According to PET-OMAD-S (machine-learned potential), hexagonal YZn5 (space group P6/mmm) has a 298.15 K entropy of 221.64 J/(mol K).
At the PBEsol level, CaZn2P2 (space group P-3m1) shows a 298.15 K entropy of 148.30 J/(mol K).
At the PBEsol level, 2H-SiC (space group P63mc) (at 4 GPa) shows a 298.15 K entropy of 16.922 J/(mol K). When SiC (α, P63mc) at ambient pressure is measured, the standard entropy is 16.6 J/(mol K) (298 K).
According to PBEsol, wurtzite BP (under 16 GPa pressure) has a 298.15 K entropy of 18.698 J/(mol K). Experiment gives BP (F-43m) at ambient pressure a standard entropy of 27 J/(mol K).
According to PET-OMAD-S (machine-learned potential), rutile GeO2 (space group P42/mnm) (at 4 GPa) has a 298.15 K entropy of 42.36 J/(mol K). As measured, GeO2 (tetragonal, P42/mnm) at ambient pressure has a standard entropy of 9.5 cal/(mol K) (298 K).
According to PBEsol, 4H-Ag (initial symmetry P63/mmc) has a 298.15 K entropy of 41.65 J/(mol K). Measurements on Ag (Fm-3m) find a standard entropy of 10.2 cal/(mol K) (298 K, heat capacity integration).
According to PET-OMAD-S (machine-learned potential), hexagonal CdPt (space group P-6m2) has a 298.15 K entropy of 85.72 J/(mol K).
At the PET-OMAD-S (machine-learned potential) level, hexagonal TiB2 shows a 298.15 K entropy of 28.017 J/(mol K). Experiment gives TiB2 (P6/mmm) a standard entropy of 28.5 J/(mol K) (298.15 K).
At the PET-OMAD-S (machine-learned potential) level, 3R-CuAlO2 (under 8 GPa pressure) shows a 298.15 K entropy of 63.92 J/(mol K). Experimentally, CuAlO2 (R-3m) at ambient pressure has a standard entropy of 16 cal/(mol K) (298 K).
At the PET-OMAD-S (machine-learned potential) level, ilmenite-type MgGeO3 shows a 298.15 K entropy of 72.25 J/(mol K). When MgGeO3 (phase not stated) is measured, the standard entropy is 70.5 J/(mol K) (298 K).
According to PBEsol, Ga3Ni2 (space group P-3m1) has a 298.15 K entropy of 160.25 J/(mol K).
At the PET-OMAD-S (machine-learned potential) level, TaVN2 (space group P-6m2) shows a 298.15 K entropy of 60.64 J/(mol K).